First-principles data

| Crystal | Space group | System | Functional | Electronic heat capacity coefficient γ [mJ/(mol K²)] |
|---|---|---|---|---|
| TiMnS<sub>8</sub> | P422 | - | PBEsol+DMFT | 9.58 |
| Co3PtNi2 | P2/m | +2.25% uniaxial strain along [010], other dimensions held | PBEsol+DMFT | 122.70 |
| Cr<sub>3</sub>SnGe<sub>2</sub> | P6/mmm | - | PBEsol+DMFT | 21.138 |
| ErTiSi | P4/nmm | - | PBEsol+DMFT | 8.028 |
| VRuIrGa | F-43m | at 1.5 GPa | PBEsol+DMFT | 19.576 |
| Ti<sub>2</sub>ReB<sub>2</sub> | P4/mbm | - | PBEsol+DMFT | 2.615 |
| LaFeGe | P4/nmm | - | PBEsol+DMFT | 10.713 |
| Co<sub>6</sub>In<sub>2</sub>SnSb | P-6m2 | - | PBEsol+DMFT | 128.1 |
| Fe<sub>4</sub>Ni<sub>3</sub> | I4/mmm | -3.6% axial strain in the [001] direction | PBEsol+DMFT | 132.65 |
| BaMg<sub>2</sub>LaFe | P4/mmm | +2% isotropic strain within the (001) plane | PBEsol+DMFT | 13.555 |
| La2AgNiSb2 | P-6m2 | - | PBEsol+DMFT | 14.454 |
| Sc4CoPd2Zn | R-3m | - | PBEsol+DMFT | 12.360 |
| La2Rh4NiAs3 | P-4m2 | - | PBEsol+DMFT | 20.45 |
| VCrSe<sub>2</sub> | P-4m2 | - | PBEsol+DMFT | 2.304 |
| Ba<sub>2</sub>RuRhGe<sub>2</sub> | P-4m2 | - | PBEsol+DMFT | 8.574 |
| HfFeAl<sub>5</sub> | P4/mmm | - | PBEsol+DMFT | 7.833 |